Formula	Symmetry	Theory	Result
Ba4Pd3Pt	Pmm2	DFT (r2SCAN)	plasma frequency 1.24 eV; rms Fermi velocity 4.08 ×10⁵ m/s; resistivity times mean free path 140 ×10⁻¹⁶ Ω m²; lowest plasma frequency 1.03 eV; highest plasma frequency 1.55 eV; resistivity times mean free path along best axis 97.2 ×10⁻¹⁶ Ω m²
KNa4Cu3Cl12	Im-3	DFT (r2SCAN)	plasma frequency 0.36 eV; rms Fermi velocity 0.32 ×10⁵ m/s; resistivity times mean free path 137 ×10⁻¹⁶ Ω m²; spin polarisation of current 100 %
hexagonal SnInZr4N2	P-6m2	DFT (r2SCAN)	plasma frequency 4.21 eV; rms Fermi velocity 5.24 ×10⁵ m/s; resistivity times mean free path 15.9 ×10⁻¹⁶ Ω m²; lowest plasma frequency 2.65 eV; highest plasma frequency 4.80 eV; resistivity times mean free path along best axis 12.9 ×10⁻¹⁶ Ω m²
tetragonal Ga3InNi4Y2	P-4m2	DFT (r2SCAN)	plasma frequency 4.61 eV; rms Fermi velocity 4.36 ×10⁵ m/s; resistivity times mean free path 11.1 ×10⁻¹⁶ Ω m²; lowest plasma frequency 3.80 eV; highest plasma frequency 4.97 eV; resistivity times mean free path along best axis 9.48 ×10⁻¹⁶ Ω m²
rhombohedral AuSbTe2	R-3m	r²SCAN+rVV10	plasma frequency 6.69 eV; rms Fermi velocity 12.1 ×10⁵ m/s; resistivity times mean free path 13.6 ×10⁻¹⁶ Ω m²; lowest plasma frequency 6.59 eV; highest plasma frequency 6.90 eV; resistivity times mean free path along best axis 13.0 ×10⁻¹⁶ Ω m²
monoclinic La6SbS5	C2/m	r²SCAN+rVV10	plasma frequency 3.56 eV; rms Fermi velocity 5.11 ×10⁵ m/s; resistivity times mean free path 20.8 ×10⁻¹⁶ Ω m²; lowest plasma frequency 3.29 eV; highest plasma frequency 3.74 eV; resistivity times mean free path along best axis 19.4 ×10⁻¹⁶ Ω m²
cubic Ni5Sc	F-43m	DFT (r2SCAN)	plasma frequency 3.24 eV; rms Fermi velocity 2.16 ×10⁵ m/s; resistivity times mean free path 12.9 ×10⁻¹⁶ Ω m²; spin polarisation of current 15 %
BaMnRuAs2	I-4m2	DFT (r2SCAN)	plasma frequency 3.45 eV; rms Fermi velocity 4.47 ×10⁵ m/s; resistivity times mean free path 19.0 ×10⁻¹⁶ Ω m²; lowest plasma frequency 2.56 eV; highest plasma frequency 3.81 eV; resistivity times mean free path along best axis 15.4 ×10⁻¹⁶ Ω m²
orthorhombic AuAgCaBa	Amm2	DFT (r2SCAN)	plasma frequency 3.84 eV; rms Fermi velocity 5.10 ×10⁵ m/s; resistivity times mean free path 18.5 ×10⁻¹⁶ Ω m²; lowest plasma frequency 2.94 eV; highest plasma frequency 4.45 eV; resistivity times mean free path along best axis 15.2 ×10⁻¹⁶ Ω m²
hexagonal Al4Mg3Ge2	P-62m	DFT (r2SCAN)	plasma frequency 5.66 eV; rms Fermi velocity 8.16 ×10⁵ m/s; resistivity times mean free path 13.5 ×10⁻¹⁶ Ω m²; lowest plasma frequency 4.95 eV; highest plasma frequency 6.86 eV; resistivity times mean free path along best axis 9.89 ×10⁻¹⁶ Ω m²
monoclinic VTeSe4	C2/m	r²SCAN+rVV10	plasma frequency 1.38 eV; rms Fermi velocity 3.10 ×10⁵ m/s; resistivity times mean free path 87.5 ×10⁻¹⁶ Ω m²; lowest plasma frequency 0.70 eV; highest plasma frequency 1.94 eV; resistivity times mean free path along best axis 45.2 ×10⁻¹⁶ Ω m²
orthorhombic VY3B7	Cmcm	DFT (r2SCAN)	plasma frequency 2.34 eV; rms Fermi velocity 3.03 ×10⁵ m/s; resistivity times mean free path 29.2 ×10⁻¹⁶ Ω m²; lowest plasma frequency 1.75 eV; highest plasma frequency 3.00 eV; resistivity times mean free path along best axis 18.7 ×10⁻¹⁶ Ω m²
rhombohedral Ga12Pt6Ca	R-3m	DFT (r2SCAN)	plasma frequency 2.17 eV; rms Fermi velocity 4.45 ×10⁵ m/s; resistivity times mean free path 50.8 ×10⁻¹⁶ Ω m²; lowest plasma frequency 2.13 eV; highest plasma frequency 2.19 eV; resistivity times mean free path along best axis 50.3 ×10⁻¹⁶ Ω m²
monoclinic Sn3IrGe	C2/m	DFT (r2SCAN)	plasma frequency 3.31 eV; rms Fermi velocity 5.97 ×10⁵ m/s; resistivity times mean free path 28.3 ×10⁻¹⁶ Ω m²; lowest plasma frequency 2.78 eV; highest plasma frequency 3.68 eV; resistivity times mean free path along best axis 23.2 ×10⁻¹⁶ Ω m²
tetragonal Ca6As3O2	I4/mmm	DFT (r2SCAN)	plasma frequency 1.87 eV; rms Fermi velocity 2.65 ×10⁵ m/s; resistivity times mean free path 38.9 ×10⁻¹⁶ Ω m²; lowest plasma frequency 1.44 eV; highest plasma frequency 2.05 eV; resistivity times mean free path along best axis 33.0 ×10⁻¹⁶ Ω m²
cubic AgNi6Sc12	Im-3	DFT (r2SCAN)	plasma frequency 1.31 eV; rms Fermi velocity 1.15 ×10⁵ m/s; resistivity times mean free path 37.2 ×10⁻¹⁶ Ω m²; spin polarisation of current -16 %
orthorhombic Ir6VTi5	Immm	DFT (r2SCAN)	plasma frequency 3.02 eV; rms Fermi velocity 3.56 ×10⁵ m/s; resistivity times mean free path 21.2 ×10⁻¹⁶ Ω m²; lowest plasma frequency 2.56 eV; highest plasma frequency 3.73 eV; resistivity times mean free path along best axis 12.7 ×10⁻¹⁶ Ω m²
orthorhombic Ag3Cu2Pd3	Immm	DFT (r2SCAN)	plasma frequency 5.73 eV; rms Fermi velocity 9.02 ×10⁵ m/s; resistivity times mean free path 14.1 ×10⁻¹⁶ Ω m²; lowest plasma frequency 5.07 eV; highest plasma frequency 6.35 eV; resistivity times mean free path along best axis 11.7 ×10⁻¹⁶ Ω m²
hexagonal PtLuP	P-6m2	DFT (r2SCAN)	plasma frequency 4.64 eV; rms Fermi velocity 6.81 ×10⁵ m/s; resistivity times mean free path 16.4 ×10⁻¹⁶ Ω m²; lowest plasma frequency 4.56 eV; highest plasma frequency 4.78 eV; resistivity times mean free path along best axis 14.3 ×10⁻¹⁶ Ω m²
cubic CdLi2Sb	Fm-3m	DFT (r2SCAN)	plasma frequency 6.40 eV; rms Fermi velocity 11.6 ×10⁵ m/s; resistivity times mean free path 14.1 ×10⁻¹⁶ Ω m²
rhombohedral GaRhNi2Sc4	R-3m	DFT (r2SCAN)	plasma frequency 2.73 eV; rms Fermi velocity 3.44 ×10⁵ m/s; resistivity times mean free path 25.0 ×10⁻¹⁶ Ω m²; lowest plasma frequency 2.66 eV; highest plasma frequency 2.87 eV; resistivity times mean free path along best axis 24.1 ×10⁻¹⁶ Ω m²
ZrPd5As	P4/mmm	DFT (r2SCAN)	plasma frequency 2.80 eV; rms Fermi velocity 3.64 ×10⁵ m/s; resistivity times mean free path 25.4 ×10⁻¹⁶ Ω m²; lowest plasma frequency 2.75 eV; highest plasma frequency 2.82 eV; resistivity times mean free path along best axis 22.6 ×10⁻¹⁶ Ω m²
rhombohedral Eu2AsI	R-3m	r²SCAN+rVV10	plasma frequency 0.81 eV; rms Fermi velocity 1.67 ×10⁵ m/s; resistivity times mean free path 162 ×10⁻¹⁶ Ω m²; lowest plasma frequency 0.68 eV; highest plasma frequency 0.87 eV; resistivity times mean free path along best axis 142 ×10⁻¹⁶ Ω m²
rhombohedral Cu2TeSe	R3m	DFT (r2SCAN)	plasma frequency 5.24 eV; rms Fermi velocity 5.42 ×10⁵ m/s; resistivity times mean free path 10.1 ×10⁻¹⁶ Ω m²; lowest plasma frequency 4.82 eV; highest plasma frequency 5.44 eV; resistivity times mean free path along best axis 9.42 ×10⁻¹⁶ Ω m²
rhombohedral AuPd2Ba	R-3m	DFT (r2SCAN)	plasma frequency 5.22 eV; rms Fermi velocity 9.17 ×10⁵ m/s; resistivity times mean free path 16.6 ×10⁻¹⁶ Ω m²; lowest plasma frequency 2.53 eV; highest plasma frequency 6.14 eV; resistivity times mean free path along best axis 12.2 ×10⁻¹⁶ Ω m²
Co4Ni15Al	P4/mmm	DFT (r2SCAN)	plasma frequency 5.04 eV; rms Fermi velocity 3.34 ×10⁵ m/s; resistivity times mean free path 9.33 ×10⁻¹⁶ Ω m²; lowest plasma frequency 4.37 eV; highest plasma frequency 5.34 eV; resistivity times mean free path along best axis 7.88 ×10⁻¹⁶ Ω m²
orthorhombic In2ZnCu8	Immm	DFT (r2SCAN)	plasma frequency 7.40 eV; rms Fermi velocity 10.1 ×10⁵ m/s; resistivity times mean free path 9.40 ×10⁻¹⁶ Ω m²; lowest plasma frequency 6.58 eV; highest plasma frequency 7.87 eV; resistivity times mean free path along best axis 8.73 ×10⁻¹⁶ Ω m²
orthorhombic Pd3Ni2Co	Pmmn	DFT (r2SCAN)	plasma frequency 5.47 eV; rms Fermi velocity 4.73 ×10⁵ m/s; resistivity times mean free path 9.82 ×10⁻¹⁶ Ω m²; lowest plasma frequency 4.92 eV; highest plasma frequency 6.20 eV; resistivity times mean free path along best axis 7.36 ×10⁻¹⁶ Ω m²
Mg2Ag3Ge	P63/mmc	DFT (r2SCAN)	plasma frequency 4.96 eV; rms Fermi velocity 8.77 ×10⁵ m/s; resistivity times mean free path 18.1 ×10⁻¹⁶ Ω m²; lowest plasma frequency 4.16 eV; highest plasma frequency 6.28 eV; resistivity times mean free path along best axis 11.6 ×10⁻¹⁶ Ω m²
trigonal Ga6Ti10N	P-31m	DFT (r2SCAN)	plasma frequency 2.21 eV; rms Fermi velocity 2.24 ×10⁵ m/s; resistivity times mean free path 24.0 ×10⁻¹⁶ Ω m²; lowest plasma frequency 2.03 eV; highest plasma frequency 2.52 eV; resistivity times mean free path along best axis 20.4 ×10⁻¹⁶ Ω m²
Hf2Nb3Ga4	P21/c	DFT (r2SCAN)	plasma frequency 2.41 eV; rms Fermi velocity 2.66 ×10⁵ m/s; resistivity times mean free path 24.4 ×10⁻¹⁶ Ω m²; lowest plasma frequency 2.18 eV; highest plasma frequency 2.68 eV; resistivity times mean free path along best axis 19.6 ×10⁻¹⁶ Ω m²
trigonal SnAg2BaSb2	P-3m1	r²SCAN+rVV10	plasma frequency 1.14 eV; rms Fermi velocity 4.80 ×10⁵ m/s; resistivity times mean free path 191 ×10⁻¹⁶ Ω m²; lowest plasma frequency 1.00 eV; highest plasma frequency 1.20 eV; resistivity times mean free path along best axis 170 ×10⁻¹⁶ Ω m²